{"formula": "SnGe₂O₆", "sg": "C2, no. 5", "xc": "MACE-MPA-0 (machine-learned potential)", "volume of the unit cell [Å³]": 282.9, "number of formula units Z": 2}
{"formula": "Mo₄Mn₂Zn₃C₃", "sg": "C2/c, no. 15", "xc": "r2SCAN meta-GGA", "volume of the unit cell (Z = 4) [Å³]": 609.1}
{"formula": "Sr₄Al₆O₁₃", "sg": "I4̄3m, no. 217", "xc": "SevenNet-l3i5 (machine-learned potential)", "volume of the unit cell (Z = 2) [Å³]": 767.0, "volume per atom [Å³]": 16.67}
{"formula": "Mo₂AuC", "sg": "P6₃/mmc, no. 194", "xc": "HSE06 hybrid DFT", "volume of the unit cell (8 atoms) [Å³]": 110.0, "volume per atom [Å³]": 13.76}
{"formula": "Mg4SeTe3", "sg": "Pmn21", "xc": "HSE06 hybrid DFT", "volume of the unit cell [Å³]": 508.1, "number of formula units Z": 2}
{"formula": "Y4HfTi3O14", "sg": "R-3m", "xc": "r2SCAN meta-GGA", "volume of the unit cell (hexagonal axes, 66 atoms) [Å³]": 793.3}
{"formula": "HgBe4Se4Te", "sg": "Imm2", "xc": "vdW-DF3-opt2", "volume of the unit cell (Z = 2) [Å³]": 407.6, "volume per atom [Å³]": 20.38}
{"formula": "CaAl3", "sg": "Fm-3m", "xc": "MS-B86bl", "volume of the unit cell (Z = 4) [Å³]": 334.1, "volume per atom [Å³]": 20.88}